First-principles data

- AlB₁₅Se₁₆ (Cm): r2SCAN+D4 magnetic moment 0.00 μB per formula unit
- Fe₅Ni₆Si (C2/m): HSE12s magnetic moment 20.40 μB per formula unit
- Fe₄SiGe₃ (R3): DFT-HSE06 (remark: other calculations of this phase find no net moment) magnetic moment 8.60 μB per formula unit
- Ti₄AlN₂ (Cmcm): DFT-r2SCAN magnetic moment 0.00 μB per formula unit
- MnTaGaC (P3̄m1): SCAN magnetic moment 2.39 μB per formula unit
- ZrFe₂B₄ (Immm): BEEF-vdW (remark: another spin order may be lower) magnetic moment 2.35 μB per formula unit
- Ba₂LaFeO₆ (Fm3̄m): HLE16 (remark: not the ground state) magnetic moment 3.0 μB per formula unit
- HgSe₇ (P3₁21): r2SCAN+rVV10 magnetic moment 0.00 μB per formula unit
- GeBr₂ (germanium dibromide) (Pbcn): optB86b-vdW magnetic moment 0.00 μB per formula unit
- MnFe₃Al₂ (Cmmm): DFT-PBEsol magnetic moment 1.58 μB per formula unit
- ZrTe₂O₈ (P2): DFT-r2SCAN magnetic moment 0.00 μB per formula unit
- SrCdPb (C2/m): DFT-r2SCAN magnetic moment 0.00 μB per formula unit